DFT results

r²SCAN gives CdO3Pb (R-3, rhombohedral) an electron effective mass m* of 0.13 m_e.
HSE predicts that a Mg–Mg defect pair (Mg_{B}–Mg_{B}) in h-BN (P6_3/mmc, hexagonal) (remark: Mg_B–Mg_B can rearrange into a lower defect; shallow levels aren't counted) has a lowest stable charge state of -2 e.
r2SCAN with HSE06 band edges gives an O interstitial in BaO9Te4 (C2/c, monoclinic) (remark: further charges may be stable) a (0/2-) CTL above the VBM of 2.11 eV and a (0/2-) CTL below the CBM of 2.19 eV.
r²SCAN gives AlPt3Zn2 (Cmmm, orthorhombic) a resistivity × MFP, worst axis of 17.8 ×10⁻¹⁶ Ω m².
r²SCAN gives H interstitial migration in bulk 2H-MoS2 (charge state +1) a migration barrier in the (0 0 1) plane of 0.19 eV and an upper bound on the 3D migration barrier of 0.89 eV.
r2SCAN+rVV10 gives a C15 NdMg2(110)/rhombohedral AlF3(11-20) stack a shortest distance across the interface of 1.98 Å and a potential step due to the interface dipole of -1.99 eV.
r²SCAN gives Nb5Ru6Ta (Immm, orthorhombic) an imaginary part of the interband dielectric function at 0.5 eV of 61, an imaginary part of the interband dielectric function at 0.75 eV of 38, an imaginary part of the interband dielectric function at 1 eV of 40, an imaginary part of the interband dielectric function at 1.25 eV of 39, an imaginary part of the interband dielectric function at 1.5 eV of 37 and an imaginary part of the interband dielectric function at 2 eV of 34.
r2SCAN+rVV10 predicts that a tetragonal BaMoO4(001)/orthorhombic Na3AgO2(001) stack has an ideal work of separation (W_sep) of 0.63 J/m2, a shortest distance across the interface of 2.19 Å and a potential step due to the interface dipole of 2.54 eV.
r²SCAN gives LaPt2AuSi (P4/nmm) a real permittivity ε′ at 633 nm of -1.2 and an optical dielectric constant (imaginary part, 633 nm) of 9.1.
r²SCAN predicts that La6Ag3N2 (I4/mmm) has a volume-specific absorption cross-section σ_abs/V of a small sphere in H₂O (400–700 nm) of 31 μm²/μm³ and a volume-specific absorption cross-section σ_abs/V of a small sphere in H₂O (700–1350 nm) of 8.1 μm²/μm³.
r2SCAN+U gives Mg5Ni3O8 (R-3m, rhombohedral) a dE_g/dP of 8.1 meV/GPa, a theoretical change in band gap per unit volumetric strain of -1.49 eV, a theoretical direct band gap deformation potential ∂E_g,dir/∂ln V of -1.61 eV, a volume dependence of the magnetic moment, ∂ln m/∂ln V of 0.00 and a bulk modulus (K) of 183 GPa.
r²SCAN predicts that γ-MnP4 has a vibrational frequency with the highest IR intensity of 358 1/cm, an intensity of the strongest IR band of 452 km/mol, a total infrared intensity of 2752 km/mol and a highest polar LO phonon frequency of 537 1/cm.
r2SCAN0 gives LiNbSe3 (R3c, rhombohedral) a theoretical E_g of 2.0 eV.
r²SCAN gives AgBa2Mg16 (R3m, rhombohedral) (remark: metallic, and in good metals electrons carry most of the heat) a B/G of 1.52, a longitudinal sound velocity of 4.92 km s⁻¹, a sound velocity v_T (shear mode) of 2.91 km s⁻¹, a mean acoustic wave velocity of 3.23 km s⁻¹, a T_Debye of 324 K and a minimal lattice thermal conductivity (k_min) of 0.68 W/m-K.
r²SCAN predicts that Sr4In3Ga (Pmm2) has a PDOS(E_F) of strontium 4d orbitals per eV per atom of Sr of 0.38, a PDOS(E_F) of indium 5s orbitals per eV per atom of In of 0.020, a PDOS(E_F) of indium 5p orbitals per eV per atom of In of 0.55, a PDOS(E_F) of gallium 4s orbitals per eV per atom of Ga of 0.022 and a PDOS(E_F) of gallium 4p orbitals per eV per atom of Ga of 0.65.
r²SCAN predicts that Sc3GeN2 (P63/mmc) has a net spin moment of 0.0 μB/atom.